Computed values

According to r2SCAN with HSE06 band edges, the Vac(Ba) defect in B1 BaO has a transition level above valence band (-1/-2) of 0.76 eV and a transition level below conduction band (-1/-2) of 2.57 eV.
According to HSE, the Hᵢ defect in CdZn₄Te₄S (Imm2) has a transition level above valence band (+1/-1) of 1.22 eV and a transition level below conduction band (+1/-1) of 0.79 eV.
At the r2SCAN with HSE06 band edges level, the Zn(Si) defect in Si₂ON₂ (Cmc2₁) shows a transition level above valence band (-1/-2) of 2.58 eV and a transition level below conduction band (-1/-2) of 4.03 eV.
According to HSE, interstitial O in BiSc(BO3)2 (R-3) has a transition level above valence band (+1/0) of 0.42 eV, a transition level below conduction band (+1/0) of 4.71 eV, a transition level above valence band (0/-2) of 1.48 eV and a transition level below conduction band (0/-2) of 3.65 eV.
At the DD-RSH-CAM level, the Zr(Bi) defect in BiF₅ (I4/m) shows a transition level above valence band (+1/0) of 3.06 eV, a transition level below conduction band (+1/0) of 3.92 eV, a transition level above valence band (0/-1) of 4.67 eV and a transition level below conduction band (0/-1) of 2.32 eV.
At the HSE level, F on O's site in C16H12N2O8 (P-1) (site 2i at 0.31 0.17 0.72) shows a transition level above valence band (+1/0) of 0.77 eV, a transition level below conduction band (+1/0) of 2.47 eV, a transition level above valence band (0/-1) of 3.14 eV and a transition level below conduction band (0/-1) of 0.10 eV.
At the r2SCAN with HSE06 band edges level, the Se(P) defect in CdP₂ (I4₁22) shows a transition level above valence band (+1/0) of 1.35 eV and a transition level below conduction band (+1/0) of 0.02 eV.
According to HSE, B vacancy in h-BN (P63/mmc) has a transition level above valence band (+1/0) of 1.55 eV, a transition level below conduction band (+1/0) of 3.96 eV, a transition level above valence band (0/-1) of 1.59 eV, a transition level below conduction band (0/-1) of 3.93 eV, a transition level above valence band (-1/-2) of 4.08 eV and a transition level below conduction band (-1/-2) of 1.44 eV.